Calculated properties

Task: estimate the DFT (r2SCAN) result for F12In3KTl2 (R-3m).
Answer: electrons per atom (filled shells, In 5s) 0.4, band centre from the valence band top (filled shells, In 5s) -5.35 eV, electrons per atom (filled shells, In 5p) 0.5, band centre from the valence band top (filled shells, In 5p) -3.57 eV, electrons per atom (filled shells, F 2p) 5.6 and band centre from the valence band top (filled shells, F 2p) -2.48 eV

Task: estimate the DFT (r2SCAN) result for CSc4Se2 (Cmmm).
Answer: unscreened plasma energy of free electrons 2.99 eV, least unscreened plasma energy over polarisations 2.14 eV, lowest plasmon 17.07 eV, sunlight absorbed by an opaque piece 59 %, daylight through a 10 nm film 54 % and width of hyperbolic range 0.00 eV

Task: estimate the hybrid DFT (HSE06) result for S6Se4Sn4V (P3m1) (remark: doubtful: it includes the strain energy of another functional's geometry).
Answer: formation energy -0.45 eV/atom

Task: estimate the an optimally tuned hybrid with spin-orbit coupling result for AlCuS4Sn (Imma).
Answer: calculated band gap 1.69 eV

Task: estimate the DFT (LDA) result for the (110) surface of HfAuCuZn (F-43m) (8.9 Å film).
Answer: density of states within about 0.2 eV of the Fermi level 0.548 states/eV per atom

Task: estimate the rSCAN result for MoNbSe4 (R3m) (superlattice period 1 + 1) (remark: doubtful: it includes the strain energy of another functional's geometry).
Answer: formation energy -0.86 eV/atom

Q: What does PBEsol+SOC give for TiTaC2 (P4/mmm)?
A: The highest phonon energy is 98 meV.

Q: What does mBEEF give for VIrCo (P63/mmc)?
A: The formation energy is -0.41 eV/atom.

Q: What does r2SCAN+rVV10 give for Cu2HgSe4Sn (Pmn21) (remark: without LO-TO splitting)?
A: The highest zone-center phonon is 236 cm-1.

Task: estimate the r2SCAN+rVV10 result for Mn9O16Zn3 (P-4m2).
Answer: largest longitudinal piezoelectric strain coefficient 0.453 pC/N, largest longitudinal piezoelectric stress coefficient 0.06 C/m², largest transverse coefficient e31,f of a clamped film 0.07 C/m², hydrostatic piezoelectric coefficient 0.0 pC/N and largest piezoelectric shear coefficient 1.0 pC/N

Q: What does r2SCAN with HSE06 band edges give for F on O's site in LiTaO2 (P63/mmc) (in the growth that favours it most) (remark: further charges may be stable)?
A: The formation energy with Fermi level at valence band top (charge +1) is 1.32 eV, the formation energy with Fermi level at valence band top (charge 0) is 2.71 eV and the formation energy with Fermi level at valence band top (charge -1) is 4.16 eV.

Task: estimate the DFT (r2SCAN) result for BF4Tl (Pnma).
Answer: electron Frohlich coupling 7.64, hole Frohlich coupling 17.2 and mean longitudinal polar phonon 24 meV